{"compound": "Ti3Ni5", "space_group": "Ibam", "method": "r2SCAN meta-GGA", "energy above hull [meV/atom]": 42, "cohesive energy [eV/atom]": 5.06, "states at Fermi level [per eV per atom]": 0.59, "unenhanced Sommerfeld coefficient [mJ/(mol K²)]": 11.12, "density [g/cm³]": 7.32}
{"compound": "Sc2Ir5SiB2", "space_group": "P4/mbm", "system": "element: Si", "method": "r2SCAN, harmonic, at constant volume", "harmonic heat capacity at 298 K by r2SCAN [J/(mol K)]": 217}
{"compound": "Ag5Cu", "space_group": "No. 12", "method": "r2SCAN meta-GGA", "energy above hull [meV/atom]": 59, "cohesive energy [eV/atom]": 2.98, "states at Fermi level [per eV per atom]": 0.26, "unenhanced Sommerfeld coefficient [mJ/(mol K²)]": 3.66, "density [g/cm³]": 10.19}
{"compound": "ScCaSe2", "space_group": "No. 123", "method": "GGA-PBEsol", "entropy at 298.15 K [J/(mol K)]": 135.80}
{"compound": "Nb2Pt3", "space_group": "Immm", "system": "(001) surface, 7.1 Å film", "method": "PBEsol+DMFT", "electronic heat capacity coefficient γ [mJ/(mol K²)]": 20.505}
{"compound": "Ni5CoPtRu", "space_group": "No. 123", "method": "PBEsol+DMFT", "electronic heat capacity coefficient γ [mJ/(mol K²)]": 62.376}
{"compound": "Cu4MnS5", "space_group": "No. 82", "method": "PBEsol+DMFT", "electronic heat capacity coefficient γ [mJ/(mol K²)]": 22.30}
{"compound": "Ga2Mg2CaN4", "space_group": "No. 8", "method": "r2SCAN meta-GGA", "isochoric heat capacity (50 K) [J/(mol K)]": 18.0, "isochoric heat capacity (100 K) [J/(mol K)]": 63.0, "isochoric heat capacity (200 K) [J/(mol K)]": 132.3, "isochoric heat capacity (298 K) [J/(mol K)]": 169.2, "isochoric heat capacity (600 K) [J/(mol K)]": 207.9, "isochoric heat capacity (1000 K) [J/(mol K)]": 217.8}
{"compound": "LiMgPdSn-type AlCrVTi", "method": "r2SCAN, quasi-harmonic to first order, at constant pressure, with the electrons' part, if any", "heat capacity at constant pressure at 300 K by r2SCAN [J/(mol K)]": 90.0}
{"compound": "Co7Mn2Hf3", "space_group": "No. 166", "method": "r2SCAN meta-GGA", "energy above hull [meV/atom]": 100, "cohesive energy [eV/atom]": 5.10, "states at Fermi level [per eV per atom]": 0.80, "unenhanced Sommerfeld coefficient [mJ/(mol K²)]": 22.6, "density [g/cm³]": 10.81, "formation energy with spin-orbit coupling [eV/atom]": -0.214}
{"compound": "GaIrV", "space_group": "No. 189", "system": "(10-10) surface, 12.4 Å thick", "method": "PBEsol+DMFT", "remark": "doubtful: the result may owe much to the strain of another method's geometry", "electronic heat capacity coefficient γ [mJ/(mol K²)]": 9.000}
{"compound": "Y2La9Ca", "space_group": "No. 123", "method": "r2SCAN meta-GGA", "cohesive energy [eV/atom]": 3.81, "states at Fermi level [per eV per atom]": 0.68, "unenhanced Sommerfeld coefficient [mJ/(mol K²)]": 19.1, "density [g/cm³]": 5.28}